Simulation summary

V4W3Mo4 [C2/m]; r²SCAN; D(E_F) with spin-orbit interaction: 0.52 per eV per atom
Ca6PtBi2 [P-62m]; r2SCAN+rVV10; D(E_F) with spin-orbit interaction: 0.51 per eV per atom
CuHfSnS4 [Imma]; r²SCAN; D(E_F) with spin-orbit interaction: 0.26 per eV per atom
Ba2Ag3AuGa4 [P-4m2]; r²SCAN; D(E_F) with spin-orbit interaction: 0.57 per eV per atom
Y2Au2Zn [P4/mbm]; r²SCAN; D(E_F) with spin-orbit interaction: 0.78 per eV per atom
Cr5SnSe8 [Cm]; r²SCAN; D(E_F) with spin-orbit interaction: 0.22 per eV per atom
Na2CuSb2 [C2/m]; r2SCAN+rVV10; D(E_F) with spin-orbit interaction: 0.29 per eV per atom
La2Pd4Al3Sn [P-4m2]; r²SCAN; D(E_F) with spin-orbit interaction: 0.61 per eV per atom
Ca3NiPt8 [R-3m]; r²SCAN; D(E_F) with spin-orbit interaction: 0.57 per eV per atom; atomisation energy per atom including spin-orbit effects: 5.07 eV per atom
Ir12In2Si7 [P-6]; r²SCAN; D(E_F) with spin-orbit interaction: 0.34 per eV per atom
MgIrSn4 [I4/mcm]; r²SCAN; D(E_F) with spin-orbit interaction: 0.41 per eV per atom
La2CuAu4Al3 [P-4m2]; r²SCAN; D(E_F) with spin-orbit interaction: 0.47 per eV per atom
Y6PdTe5 [C2/m]; r2SCAN+rVV10; D(E_F) with spin-orbit interaction: 0.32 per eV per atom
In3SnS6 [P21/m]; r2SCAN+rVV10; D(E_F) with spin-orbit interaction: 0.09 per eV per atom
EuPdAu4 [R3m]; r²SCAN; D(E_F) with spin-orbit interaction: 0.61 per eV per atom
Hf3Zr3MnTe2 [P-62m]; r²SCAN; D(E_F) with spin-orbit interaction: 0.54 per eV per atom
MnAu6In2 [P42/mnm]; r²SCAN; D(E_F) with spin-orbit interaction: 0.34 per eV per atom
LaTa2Ir2 [I4/mmm]; r²SCAN; D(E_F) with spin-orbit interaction: 0.65 per eV per atom; atomisation energy per atom including spin-orbit effects: 7.03 eV per atom
CoNiSb4 [P2/m]; r²SCAN; D(E_F) with spin-orbit interaction: 0.26 per eV per atom
FeIr [Pm-3m]; r²SCAN; D(E_F) with spin-orbit interaction: 0.26 per eV per atom; atomisation energy per atom including spin-orbit effects: 5.69 eV per atom
La6PdAu [I4/mmm]; r²SCAN; D(E_F) with spin-orbit interaction: 1.11 per eV per atom
SrAuIn3 [I4mm]; r²SCAN; D(E_F) with spin-orbit interaction: 0.37 per eV per atom
La3Ni8Sn [R3m]; r²SCAN; D(E_F) with spin-orbit interaction: 0.72 per eV per atom
WAl5 [P6322]; r²SCAN; D(E_F) with spin-orbit interaction: 0.15 per eV per atom; atomisation energy per atom including spin-orbit effects: 4.43 eV per atom